Computed values

- Sr₃Pt₄Al₄ [Cmcm, no. 63]: DFT (r2SCAN) resistivity times mean free path along worst axis 31.0 ×10⁻¹⁶ Ω m²